Task: estimate the r²SCAN result for Ga₅CrTi₆ (space group Immm).
Answer: mean Bader effective charge Q_B of Ti 0.97 e, mean Bader effective charge Q_B of Cr -0.45 e and mean Bader effective charge Q_B of Ga -1.08 e

Q: What does r2SCAN shifted to the HSE06 gap give for CdAsO2F (space group P21/m)?
A: The index of refraction at 589 nm approximately perpendicular to the bc-plane is 1.83, the n (λ = 589 nm, E at 8° to c) is 1.93 and the refractive index at 589 nm for light polarized along b is 2.03.

Task: estimate the r²SCAN result for Al₂Cd₂Ac (space group I4/mmm).
Answer: magnetic moment 0.00 μ_B/atom

Q: What does r2SCAN+rVV10 give for La₆SeS₅ (space group C2/m)?
A: The second-order elastic constant C11 is 138 GPa, the second-order elastic constant C12 is 47.5 GPa, the second-order elastic constant C13 is 69.5 GPa, the second-order elastic constant C22 is 139 GPa, the second-order elastic constant C23 is 70.1 GPa and the second-order elastic constant C33 is 115 GPa.

Task: estimate the LDA result for AgY₂Cd (space group P4/mmm).
Answer: lowest zone-center optical phonon frequency (negative if imaginary) 77.08 cm^-1

Q: What does r²SCAN give for ZnRh₅Y₆ (space group Immm)?
A: The 4d-projected local density of states at the Fermi level per eV per yttrium atom is 0.43, the 4d-projected local density of states at the Fermi level per eV per rhodium atom is 0.38 and the 3d-projected local density of states at the Fermi level per eV per zinc atom is 0.012.

Task: estimate the r²SCAN result for amorphous Fe74Al13B13 (remark: a learned potential made the glass; this method failed its lab check).
Answer: lattice thermal conductivity at room temperature 0.93 W/m-K

Q: What does r²SCAN give for AgYYbS₃ (space group C2/m)?
A: The EFG tensor eigenvalue V_zz for Ag is -7.14 ×10²¹ V/m², the electric field gradient asymmetry η at the silver nucleus is 0.12, the EFG tensor eigenvalue V_zz for Y is -1.18 ×10²¹ V/m² and the electric field gradient asymmetry η at the yttrium nucleus is 0.15.

Task: estimate the r²SCAN result for Rh₅Sr₆O₁₅ (space group R32).
Answer: rigidity modulus 45.9 GPa, modulus of elasticity 119 GPa, Poisson's coefficient ν 0.30, density 6.03 g/cm^3, bulk modulus of elasticity 96.6 GPa and universal elastic anisotropy (A_U) 0.30

Task: estimate the r2SCAN+rVV10 result for K3P7 (space group P41).
Answer: mean Bader effective charge Q_B of K 0.81 e and mean Bader effective charge Q_B of P -0.35 e

Task: estimate the GGA-PBEsol result for a (11-20) slab of YH₂Cl (space group P6/mmm) (15.2-Å-thick slab).
Answer: computed bandgap energy 0.72 eV

Q: What does r2SCAN+U shifted to the HSE06 gap give for MgNiCoF6 (space group P-31c)?
A: The static index of refraction (electronic only) is 1.50, the ε_∞ is 2.26, the 589 nm refractive index is 1.51, the optical birefringence (λ → ∞) is 0.025, the double refraction for 589 nm light is 0.026 and the constringence is 75.

Task: estimate the r2SCAN+rVV10 result for NiAl(110) on KBr(110) (rock salt structure) (remark: this method failed a lab check: a work of adhesion's change between two substrates).
Answer: interface separation energy 0.330 J m⁻², adhesion work (no more than twice the surface energy of the metal) 0.331 J m⁻² and wetting angle 147 degrees

Task: estimate the r2SCAN+rVV10 shifted to the HSE06 gap result for TlK₄Cl₅ (space group I4/m).
Answer: E_onset (direct absorption, α = 1/μm) 5.00 eV, computed absorption onset relative to the band gap 0.02 eV, E_onset (direct absorption, α = 10/μm) 5.00 eV, α at 589 nm (direct transitions only) 0.00 per μm and maximum theoretical PV efficiency for a 0.5-micrometer-thick absorber (direct absorption only) 0.0 %

Task: estimate the r²SCAN result for Gd₄CaON₄ (space group I4/m).
Answer: average spin moment per Gd atom including induced moments 7 Bohr magnetons

Task: estimate the r²SCAN result for Al₂Co₃Zn (space group P4/mmm) (with the lattice vectors of MgCo₃Al₂).
Answer: product of resistivity and electron mean free path along the c direction 20.81 10⁻¹⁶ Ω m²

Task: estimate the r2SCAN+rVV10 result for Pd₂AgTe₄ (space group Fd-3m).
Answer: ε″ (interband, 0.5 eV) 57, ε″ (interband, 0.75 eV) 38, ε″ (interband, 1 eV) 27, ε″ (interband, 1.25 eV) 23, ε″ (interband, 1.5 eV) 25 and ε″ (interband, 2 eV) 14

Q: What does r²SCAN give for PtNb₆Ge (space group Pm-3)?
A: The Nb local moment is 0.13 Bohr magnetons and the Pt local moment is 0.14 Bohr magnetons.

Q: What does r2SCAN+rVV10 give for C₂H₉N₄O₄P (space group Cc)?
A: The electron effective mass m_e* along the a direction is 2.0 m₀ and the electron m* (∥ b) is 9.9 m₀.

Task: estimate the r2SCAN with HSE06 band edges result for the O vacancy in SrSnP₂O₈ (space group C2/c) (Wyckoff site 8f, x = 0.05, y = 0.28, z = 0.1, optimal growth conditions for forming this defect) (remark: further charges may be stable).
Answer: midgap formation energy 1.56 eV

Q: What does r²SCAN give for Ni₃BaS₃ (space group P6₃/m)?
A: The magnetic moment is 0.00 μ_B/atom.

Task: estimate the r²SCAN result for PtRu₅Nb₆ (space group C2/m).
Answer: volume-normalised absorption cross-section of a small spherical particle in water over 400–700 nm 7.8 μm²/μm³ and volume-normalised absorption cross-section of a small spherical particle in water over 700–1350 nm 3.3 μm²/μm³

Q: What does r2SCAN+rVV10 give for SbCl₃F₆ (space group Cmce)?
A: The avg. Bader vol. (Sb) is 8.2 Å^3, the avg. Bader vol. (Cl) is 22.6 Å^3 and the avg. Bader vol. (F) is 15.7 Å^3.

Task: estimate the GGA-PBEsol result for an Ag atom occupying a Hg lattice site in metacinnabar (HgS) (sublattice concentration 1/27) (remark: doubtful).
Answer: net spin magnetic moment per cell 0.276 Bohr magnetons and highest spin magnetic moment among all atomic sites 0.027 Bohr magnetons